Within r²SCAN, tetragonal LaYZn2As2O2 (P4mm, tetragonal) (600 K) is found to have a cubic forces at classical thermal displacements percent of harmonic of 25, a four phonon percent of heat carrying phonons scattering of 14 and a tunnelling percent of conductivity of 10.

Within r²SCAN+rVV10, CuC10O2N2H8S2 (P-1) is found to have an elastic constant (C24) of 1.7 GPa, an elastic constant (C25) of -2.6 GPa, an elastic constant (C26) of 0.0 GPa, an elastic constant (C34) of 2.6 GPa, an elastic constant (C35) of -4.9 GPa and an elastic constant (C36) of -3.4 GPa.

Li2NiMnTi2O8 (C2/m) was studied in r²SCAN+U, where its field gradient Vzz (Ti) equals 5.20 ×10²¹ V/m², its field gradient's asymmetry (Ti) equals 0.40, its quadrupole coupling size (Ti) equals 31.0 MHz and its highest NQR line (Ti) equals 6.54 MHz.

a cubic Sc3InN (111)/rhombohedral MoS2 (0001) junction was studied in r²SCAN+rVV10, where its shortest distance across equals 2.50 Å and its interface dipole equals -0.84 eV.